formula	space group	functional	result
TiBi2AlO6	R-3	DFT-PBEsol	volume of the conventional unit cell (hexagonal axes) 343.0 Å³; number of formula units Z 3
MgIn2GeN4	Pc	DFT (r2SCAN)	volume of the conventional unit cell 216.5 Å³; number of formula units Z 2; volume per atom 13.53 Å³
fergusonite-type europium orthotantalate	-	DFT-PBEsol	volume of the conventional unit cell (24 atoms) 301.4 Å³
FeCo5Al3Si3	Imm2	MACE-MPA-0 (machine-learned potential)	volume of the conventional unit cell (Z = 2) 259.4 Å³
Y8Te	P-62m	DFT (r2SCAN)	volume of the conventional unit cell 289.1 Å³; number of atoms in the cell 9
ZrTi2Zn9	R-3m	DFT (r2SCAN)	volume of the conventional unit cell (hexagonal axes) 540.7 Å³; number of atoms in the cell 36
Hf3In5	Cmmm	hybrid DFT (HSE06)	volume of the conventional unit cell 349.3 Å³; number of formula units Z 2
Y2Ti2Si2C	I4/mmm	DFT (r2SCAN)	volume of the conventional unit cell 257.0 Å³; number of formula units Z 2
InGaAlBAs3N	P1	DFT-PBEsol	volume of the conventional unit cell (8 atoms) 143.4 Å³
Sb2O3	P42/nmc	r2SCAN+rVV10	volume of the conventional unit cell (Z = 4) 316.4 Å³
CaPtH2F8	C2/m	r2SCAN+rVV10	volume of the conventional unit cell 299.8 Å³; number of atoms in the cell 24; volume per atom 12.49 Å³
ZrTi3Pd12	P-3m1	r2SCAN+SOC	volume of the conventional unit cell 241.3 Å³; number of atoms in the cell 16; volume per atom 15.08 Å³
Ba2Cu4Zn5	C2/m	DFT (r2SCAN)	volume of the conventional unit cell 445.5 Å³; number of atoms in the cell 22; volume per atom 20.25 Å³
molybdenum phosphide (MoP)	Cmcm	r2SCAN+SOC	volume of the conventional unit cell (Z = 4) 112.0 Å³
Sc2PdAg	P4/mmm	vdW-DF-cx	volume of the conventional unit cell (4 atoms) 73.37 Å³; volume per atom 18.34 Å³
In2ZnO4	R3m	MACE-MPA-0 (machine-learned potential)	volume of the conventional unit cell (hexagonal axes, Z = 3) 286.3 Å³; volume per atom 13.63 Å³
Sc6Cu23	Fm-3m	DFT (r2SCAN)	volume of the conventional unit cell 1601 Å³; number of formula units Z 4
K11Cd2Sb5	P-1	r2SCAN+rVV10	volume of the conventional unit cell (Z = 2) 1363 Å³
Sc6AsS3	C2/m	DFT (r2SCAN)	volume of the conventional unit cell 409.8 Å³; number of atoms in the cell 20
Hf2ZrNbN4	P-6m2	DFT (r2SCAN)	volume of the conventional unit cell (Z = 1) 91.74 Å³
LuScH2Br4	P-6	r2SCAN+D3(BJ)	volume of the conventional unit cell 483.1 Å³; number of formula units Z 3
Cs2LiAsBr6	P4/mmm	revPBE+D3(BJ)	volume of the conventional unit cell 322.7 Å³; number of atoms in the cell 10
GeSi2N4	P21/m	PBEsol+D3	volume of the conventional unit cell 155.9 Å³; number of atoms in the cell 14
gadolinium titanium tantalate (GdTiTaO6)	P312	r2SCAN+U	volume of the conventional unit cell (9 atoms) 114.5 Å³
Tl2Si2O7	C2/m	DFT (r2SCAN)	volume of the conventional unit cell (Z = 2) 281.8 Å³; volume per atom 12.81 Å³
AuHg2GaS4	I-42m	DFT-PBEsol	volume of the conventional unit cell (Z = 2) 367.7 Å³
Ca2Si3	Cmcm	DFT (r2SCAN)	volume of the conventional unit cell (20 atoms) 435.4 Å³
PtHg4	Im-3m	DFT (r2SCAN)	volume of the conventional unit cell 248.0 Å³; number of formula units Z 2
YNiB2	Amm2	PET-OMat-S (machine-learned potential)	volume of the conventional unit cell (8 atoms) 108.7 Å³
CsPa2F11	Ibam	DFT (r2SCAN)	volume of the conventional unit cell (56 atoms) 1317 Å³
Au2HfTe3	P2_1/m	r2SCAN+rVV10	volume of the conventional unit cell (12 atoms) 327.4 Å³
ZrTi4N5	I4/m	GFN1-xTB (tight binding)	volume of the conventional unit cell 186.9 Å³; number of formula units Z 2; volume per atom 9.346 Å³